Simulation summary

When Ba2CaCr2O6 (I4/mmm) is calculated with r2SCAN+U, the barium electric field gradient (Vzz) is 0.93 ×10²¹ V/m², the Ba quadrupolar asymmetry parameter ηQ is 0.00, the abs(CQ) for Ba is 5.34 MHz, the Ba NQR frequency ν_NQR (highest line) is 2.67 MHz, the calcium electric field gradient (Vzz) is -1.06 ×10²¹ V/m² and the Ca quadrupolar asymmetry parameter ηQ is 0.00.
When Y6UO12 (R-3) is calculated with r2SCAN meta-GGA, the splitting of the top two valence bands is 0.00 eV.